Computed values

| Formula | Symmetry | Case | Functional | Result |
|---|---|---|---|---|
| Ba4RhAu | C2/c | - | r2SCAN+rVV10 | layer spacing in the crystal 8.89 Å; shortest contact between layers 4.42 Å |
| LaAgSe2 | P21/c | - | DFT (r2SCAN) | energy of formation -1.53 eV/atom |
| Mn3Sn(PO4)4 | Pm | - | r2SCAN+U | net moment 0.00 μB/atom |
| Rb3TeF | Pm-3m | +3% biaxial strain in the (001) plane | DFT (r2SCAN) | calculated smallest direct gap 2.502 eV |